Simulation summary

* V₂SiO₅ (Fddd, #70): r²SCAN+U frequency-pressure slope of the highest phonon mode 6.0 cm-1/GPa, Grüneisen parameter of the highest-frequency mode 1.18, lowest mode Grüneisen constant from 50 cm-1 upwards -7.9, bulk modulus 196 GPa
* CaTi4Ir5 (P4/mmm): r2SCAN dip position in the reflection spectrum 540 nm, reflectance at the dip 51 %
* Sr3Pt2Si2 (Immm): r2SCAN main component Vzz of the EFG tensor at Si -1.17 ×10²¹ V/m², Si-site field-gradient asymmetry parameter 0.80
* FePt4Au (P4/mmm): r2SCAN Fe 3d contribution to N(EF) in states per eV per Fe atom 0.78, Pt 5d contribution to N(EF) in states per eV per Pt atom 0.52, Au 5d contribution to N(EF) in states per eV per Au atom 0.16